Q: What does PET-OMat-S (machine-learned potential) give for In3Ga3PAs5 (R3)?
A: The cell volume (hexagonal axes) is 943.8 Å³ and the number of atoms in the cell is 36.